Y$_{3}$Ni$_{4}$Ge$_{4}$ (Immm); PBE; cell volume V (22 atoms): 371.6 Å³
Ti3Al (I4/mmm); MEAM (force field); unit cell volume: 135.9 Å³; number of atoms in the cell: 8